GeBN₂Cl in No. 29 by r2SCAN+rVV10 -> net moment m per formula unit 0.00 μB
BiAuO₃ in No. 57 by DFT-HSE06 -> net moment m per formula unit 0.00 μB
RuPdPtO₆ in No. 149 by optB88-vdW (remark: another spin order may be lower) -> net moment m per formula unit 1.86 μB
MnPtAgAl in No. 216 by DFT (LDA) (remark: another spin order may be lower) -> net moment m per formula unit 3.63 μB
GaTi₃N₄ in No. 221 by r2SCAN+rVV10 -> net moment m per formula unit 0.00 μB
AlCr(BO₃)₂ in No. 148 by DFT-HSE06 -> net moment m per formula unit 3.0 μB
Ca₄P in No. 221 by r2SCAN+rVV10 -> net moment m per formula unit 1.03 μB
BaIn₆ in No. 125 by DFT-r2SCAN -> net moment m per formula unit 0.00 μB
Ni₂RhCu₅ in No. 12 by DFT-r2SCAN -> net moment m per formula unit 0.00 μB
LiCdSiO₃(OH) in No. 4 by r2SCAN+D4 -> net moment m per formula unit 0.00 μB
Cs₂AgW(SH)S₄ in No. 25 by DFT-HSE06 -> net moment m per formula unit 0.00 μB
Li2CuZn2 in R-3m by DFT-r2SCAN -> net moment m per formula unit 0.00 μB
Gd₂Co₂Zn in No. 71 by DFT-r2SCAN -> net moment m per formula unit 13.63 μB
AcAgOSe in No. 129 by DFT-r2SCAN -> net moment m per formula unit 0.00 μB
WO₂ (tungsten dioxide) in No. 141 by DFT-r2SCAN -> net moment m per formula unit 0.00 μB
Tl₂Pd₃Se₄ in No. 69 by DFT-r2SCAN -> net moment m per formula unit 0.00 μB
Mn₃CoRuGe₃ in No. 182 by MS-B86bl (remark: another spin order may be lower) -> net moment m per formula unit 10.33 μB
BaHf2S4 in P2/m by r2SCAN+rVV10 -> net moment m per formula unit 0.00 μB
Mg₄RuIn₈Sn₃As₁₆ in No. 119 by r2SCAN+rVV10 -> net moment m per formula unit 0.00 μB
OsGaAl2 in P42/mnm by DFT-PBE -> net moment m per formula unit 0.00 μB
Bi₁₆Ti₁₅RuO₅₆ in No. 2 by DFT-r2SCAN (remark: the magnetic order is undecided) -> net moment m per formula unit 2.00 μB
hexagonal iron germanide in No. 191 by r2SCAN-L (remark: other calculations of this phase find no net moment) -> net moment m per formula unit 1.77 μB
Cs3NaTi2Cl9 in C2/m by r2SCAN+U+rVV10 -> net moment m per formula unit 0.00 μB
Cs₂RbRuF₆ in No. 87 by DFT-r2SCAN (remark: another spin order may be lower) -> net moment m per formula unit 1.0 μB